Simulation summary

crystal  symmetry  system  theory  remark  result
Zn₉Pd₃Sr  C2/m, no. 12  -  r2SCAN  -  Re(ε) at 633 nm -15; optical dielectric constant (imaginary part, 633 nm) 12
GaHfGe  Cmcm, no. 63  -  r2SCAN  -  theoretical band gap 0.00 eV
MgPt(BO3)2  R-3  at 300 K  r2SCAN  -  median mean free path (MFP) of heat-conducting phonons 95 nm; median speed of heat-carrying phonons 3.6 km/s; median heat-carrier lifetime 24 ps
Pd₉Mn₇  I4/mmm, no. 139  -  r2SCAN  -  average frequency weighted by the Mn partial VDOS 180 1/cm; average frequency weighted by the Pd partial VDOS 137 1/cm
ZrCrCuS₄  Imma, no. 74  -  r²SCAN shifted to the HSE06 gap  -  theoretical blueshift of the absorption onset from the bandgap 0.04 eV; direct absorption onset at α = 10 μm⁻¹ 1.89 eV; α at 589 nm (direct transitions only) 14 per μm; limiting efficiency of a 0.5-micrometre-thick solar cell based on the direct absorption spectrum 27.6 %
AlScO₃  Pbcn, no. 60  -  r2SCAN  -  net magnetic moment μ 0.00 Bohr magnetons per atom
Al₃CuHf₂  R3̄m, no. 166  -  r2SCAN  -  Curie temperature 37 K; molecular-field ordering temperature 75 K; Weiss temperature 75 K; magnon bandwidth 268 meV
CaCo2GeC  Cmcm  -  r2SCAN  -  formation energy -0.21 eV atom⁻¹
wurtzite-stannite ZnAg₂SiS₄  -  mobile holes (h⁺)  HSE06+SOC  -  S (300 K, doping 1e+18 cm⁻³) 555 μV K⁻¹; S (300 K, doping 1e+19 cm⁻³) 358 μV K⁻¹; S (300 K, doping 1e+20 cm⁻³) 179 μV K⁻¹; S (300 K, doping 1e+21 cm⁻³) 62 μV K⁻¹
Ti₃N(101̄0) surface  R3̄c, no. 167  terminated by Ti₃N over Ti₃N  r2SCAN  -  azimuthally averaged tensile surface stress 1.8 N/m
OsCa₂IO₆  C2/m, no. 12  -  r2SCAN  -  VB1–VB2 splitting in the spin channel of the VBM 0.76 eV
collinsite (Ca₂Mg(PO₄)₂·2H₂O)  -  600 K  r2SCAN  -  median mean free path (MFP) of heat-conducting phonons 6.5 nm; median speed of heat-carrying phonons 3.7 km/s; median heat-carrier lifetime 1.7 ps
AlBi₃O  Pm3̄m, no. 221  -  LDA  -  cell volume per atom 23.0 Å³ per atom
SnAg₂Se₃  Cmc2₁, no. 36  -  r²SCAN+rVV10  -  electric field gradient V_zz at Ag 4.12 ×10²¹ V/m²; Ag-site field-gradient asymmetry parameter 0.69; electric field gradient V_zz at Sn -12.2 ×10²¹ V/m²; Sn-site field-gradient asymmetry parameter 0.63
V₄SnO₁₂  C2, no. 5  Cr(Sn)  r²SCAN, against HSE06's band edges  -  donor ionization energy 3.10 eV; acceptor charge transition level referenced to the VBM 2.28 eV; deepest defect level measured from the nearest band edge 1.95 eV; defect-related photoluminescence (PL) peak energy 1.71 eV; defect capture barrier E_b (classical) 1.26 eV
Ga₂HgS₂Se₂  C2, no. 5  3 GPa  r2SCAN  -  theoretical band gap 1.75 eV
Ba2BiTaO6  R-3  -  MACE-MPA-0 (machine-learned potential)  -  relative energy E_rel (reference: Fm3̄m structure) -15.23 meV atom⁻¹
Ti2Pt3  Cmcm  -  r2SCAN  -  charge-current spin polarization P_j (majority spin positive) 0.00 %; minimum plasma energy ħω_p over all directions 3.01 eV; largest principal plasma frequency 3.77 eV; resistivity–mean free path product 16.0 10⁻¹⁶ Ω m²; best-axis ρλ product 13.2 10⁻¹⁶ Ω m²; highest ρλ among the transport axes 19.7 10⁻¹⁶ Ω m²
Zr2TaS6  -  neutral Zr vacancy in a sheet, 27-atom cell  rev-vdW-DF2  doubtful  workfunction 6.57 eV
MgZn3O4  Pmn21  Mg on Zn's site, site 4b at 0.25 0.33 0.5, in the growth that favours it most  r²SCAN with HSE06 band edges  -  formation energy at the VBM for charge state 0 0.12 eV
BaNaPS₄  P2₁/m, no. 11  -  HSE06  -  theoretical minimum direct energy gap 3.44 eV; theoretical E_g^SOC 3.39 eV
GaSbO₃  Pcca, no. 54  -  r2SCAN  -  E above hull 66 meV atom⁻¹; cohesive energy (E_coh) 4.46 eV atom⁻¹; mass per unit volume 5.94 g/cm^3; SOC-corrected formation energy -1.674 eV atom⁻¹
MgHgTe2  Pmn21  -0.75% uniaxial strain along [010]  PBEsol  -  directional harmonic mean hole mass ⟨1/m_h*⟩⁻¹ 0.398 m₀; ΔE vs. the undeformed cell 0.240 meV atom⁻¹; uniaxial stress (tension positive) -0.267 GPa
PaCs₃Se₄  Cmmm, no. 65  -  r²SCAN+rVV10  -  cell volume per atom 38.7 Å³ per atom